{"formula": "ScHf2Co3", "sg": "P-3m1", "xc": "DFT-r2SCAN", "density of states at the Fermi level with spin-orbit coupling [per eV per atom]": 0.40, "binding energy per atom relative to free atoms (SOC included) [eV/atom]": 5.39}
{"formula": "CoPt9Zn2", "sg": "P4/mmm", "xc": "DFT-r2SCAN", "density of states at the Fermi level with spin-orbit coupling [per eV per atom]": 0.76, "binding energy per atom relative to free atoms (SOC included) [eV/atom]": 4.76}
{"formula": "Al3Ca3Ge2Ir", "sg": "P-62m", "xc": "DFT-r2SCAN", "density of states at the Fermi level with spin-orbit coupling [per eV per atom]": 0.66}
{"formula": "IrLiPa", "sg": "P4/nmm", "xc": "DFT-r2SCAN", "density of states at the Fermi level with spin-orbit coupling [per eV per atom]": 0.51}